r²SCAN+rVV10 run on BiAuCaBa [F-43m], 197Au Mössbauer resonance finished: nuclear quadrupole splitting of Au = 0.00 mm/s
r²SCAN run on AuPdSr6Ba2 [Fm-3m], 197Au Mössbauer resonance finished: nuclear quadrupole splitting of Au = 0.00 mm/s